First-principles data

Formula  Symmetry  Method  Remark  Result
triclinic CdMgS₂Se₄Zn₄  P1  PBEsol  -  unit cell volume (Z = 1) 272.2 Å³; volume per atom 22.68 Å³
monoclinic BrF₆Np₂  C2/m  r2SCAN+U  -  unit-cell volume (Z = 2) 290.0 Å³
MnCd3O4  Pm-3m  PET-OMat-S (machine-learned potential)  not the ground state  cell volume V 105.4 Å³; number of formula units Z 1
cubic Al₃Ba₂O₆  I4̄3m  r²SCAN  -  volume of the conventional unit cell 877.8 Å³; number of formula units Z 4
orthorhombic AlN₃Y₂  Immm  PBE  -  conventional cell volume 154.6 Å³; number of atoms in the cell 12; volume per atom 12.88 Å³
hexagonal NiPPd  P6̄2m  SevenNet-l3i5 (machine-learned potential)  -  volume of the conventional unit cell 114.5 Å³; number of atoms in the cell 9
CsCl-type FeTi  -  r²SCAN  -  volume of the conventional unit cell 25.36 Å³; number of formula units Z 1; volume per atom 12.68 Å³
orthorhombic Cs₂Cu₂Po₄Ti  C222  r2SCAN+rVV10  -  volume of the conventional unit cell (18 atoms) 613.1 Å³